DFT (PBEsol) gives ordered W0.4Mo0.6 (Fmmm) a volume of the conventional unit cell of 310.1 Å³ and a number of atoms in the cell of 20.